compound  symmetry  system  theory  remark  result
bismuth diselenide (BiSe2)  C2/m  -  rev-vdW-DF2  -  directional harmonic mean hole mass ⟨1/mh*⟩⁻¹ 0.219 m_0
Pb3Sn2SeTe4  Imm2  -  r²SCAN  -  directional harmonic mean hole mass ⟨1/mh*⟩⁻¹ 0.087 m_0
InGa5BN7  R3m  -  PBEsol  -  directional harmonic mean hole mass ⟨1/mh*⟩⁻¹ 0.535 m_0
C6Cl2N4S2  P21/c  pressure: 6 GPa  rVV10  -  directional harmonic mean hole mass ⟨1/mh*⟩⁻¹ 2.409 m_0
CaCu2Te2  P-3m1  -  LDA+U  -  directional harmonic mean hole mass ⟨1/mh*⟩⁻¹ 0.223 m_0
K3Rb3H4F2  C2  -  PBEsol  -  directional harmonic mean hole mass ⟨1/mh*⟩⁻¹ 1.375 m_0; Hill shear modulus 11.62 GPa; Young's modulus E in the Hill approximation 28.49 GPa; Poisson's ratio (Voigt–Reuss–Hill average) 0.226; longitudinal wave speed cL in a polycrystal 3.589 km s⁻¹
MgBeGe2As4  I-4  -  rSCAN  -  directional harmonic mean hole mass ⟨1/mh*⟩⁻¹ 0.206 m_0
Cs2CaMn2Te4  C2/m  -  PBEsol  doubtful  directional harmonic mean hole mass ⟨1/mh*⟩⁻¹ 0.543 m_0
Al6PAs2Sb3  Cm  -  r²SCAN  doubtful  directional harmonic mean hole mass ⟨1/mh*⟩⁻¹ 0.246 m_0
RbSbF4  C2  keeping the CsSbF4 lattice  HSE06  doubtful  directional harmonic mean hole mass ⟨1/mh*⟩⁻¹ 8.778 m_0
AlGa7Ge4O20  P2  -  PBEsol  doubtful  directional harmonic mean hole mass ⟨1/mh*⟩⁻¹ 3.493 m_0
MgCu2SiS2TeSe  P1  -  PBEsol  doubtful  directional harmonic mean hole mass ⟨1/mh*⟩⁻¹ 0.472 m_0
Li3AgLu4S8  P-3m1  -  r²SCAN  -  directional harmonic mean hole mass ⟨1/mh*⟩⁻¹ 0.460 m_0; median optical transition energy 6.343 eV
Zn2P2O7  P21/c  -  r²SCAN  -  directional harmonic mean hole mass ⟨1/mh*⟩⁻¹ 1.421 m_0
Cd3In2GaP3Se3  Cm  -  HISS  -  directional harmonic mean hole mass ⟨1/mh*⟩⁻¹ 0.237 m_0; Hill shear modulus 30.09 GPa; Young's modulus E in the Hill approximation 78.56 GPa; ω_max(Γ) of the simulation cell 362.4 cm^-1; E_mix (ref. CdInPSe and CdGaPSe, both R3m) -2.468 meV/atom; Poisson's ratio (Voigt–Reuss–Hill average) 0.305
GaAl2As3  C222  -  r²SCAN  -  directional harmonic mean hole mass ⟨1/mh*⟩⁻¹ 0.221 m_0